Simulation summary

compound & symmetry & system & measured & method & remark & result \\
\hline
TiPoO$_{4}$ & No. 52 & - & - & r2SCANh, of the electrons alone, at long wavelengths & - & birefringence 0.271; refractive index 2.494 \\
Fm-3m TiN(100) on P-4m2 CdZnTe2(001) [zincblende (100)], fit 3 & - & - & - & r2SCAN+rVV10 & - & shortest distance across 2.08 Å; interface dipole -1.25 eV \\
ZrIrSn & No. 216 & - & - & r²SCAN & - & colour CIELAB (L*) 72; colour CIELAB (a*) -5; colour CIELAB (b*) -9; colour CIELAB (C*) 11 \\
sternbergite (AgFe2S3) & Cmce & - & - & r²SCAN & - & electron effective mass 1.30 m_e \\
Cu$_{3}$Au$_{2}$Be$_{2}$ & No. 12 & - & - & r²SCAN & - & field gradient's asymmetry (Be) 0.28; quadrupole coupling size (Be) 0.256 MHz; highest NQR line (Be) 0.130 MHz \\
Y3Fe2Ga3O12 & Ia-3d & - & - & r2SCAN+U & - & volume 12 Å³/atom \\
Ca$_{8}$Al$_{2}$Bi & No. 71 & - & - & r²SCAN & - & resistivity times mean free path along worst axis 41.3 ×10⁻¹⁶ Ω m²; spin polarisation of current -5 % \\
Eu$_{2}$MgH$_{6}$ & No. 164 & - & - & r²SCAN & - & bulk modulus 52 GPa \\
CdCl2-type NiI2 & R-3m & at 300 K & - & r2SCAN+U+rVV10 & - & cubic forces at classical thermal displacements percent of harmonic 21; four phonon percent of heat carrying phonons scattering 12; tunnelling percent of conductivity 1 \\
Pr2(HPO3)3·H2O & P21/c & - & - & r²SCAN & 4f levels left out & energy above hull 29 meV/atom; density 3.71 g/cm³ \\
RuIr & No. 129 & on the lattice of RuNi & - & revTPSS & - & density of states within about 0.2 eV of the Fermi level 0.736 states/eV per atom; mean Fermi velocity 7.416 10⁵ m/s \\
Sb$_{3}$TeSe$_{6}$ & No. 11 & - & - & r2SCAN+rVV10 & has imaginary modes & most imaginary phonon frequency -110 cm-1; highest phonon frequency 222 cm-1 \\
α-quartz germanium oxide & No. 152 & - & density = 4.228 g/cm³ (hexagonal, α-quartz type), cohesive energy = 4.9094 eV per atom (hexagonal, 0 K) & r²SCAN & - & density 4.26 g/cm³; cohesive energy 4.95 eV/atom \\
BaCo$_{6}$S$_{8}$ & No. 148 & - & - & r²SCAN & - & states at the Fermi level 0.50 per eV per atom \\
C$_{7}$H$_{14}$INaO$_{6}$ & No. 20 & - & - & r2SCAN+rVV10 & - & gap slope with pressure 287 meV/GPa; calculated gap slope with log volume -3.22 eV; calculated least direct gap slope with log volume -3.32 eV; hydrostatic bulk modulus 11.2 GPa \\
Sc$_{3}$Tl$_{2}$InS$_{6}$ & No. 12 & - & - & PET-MAD-S 1.6 (machine-learned potential) & - & formation energy -1.6 eV/atom \\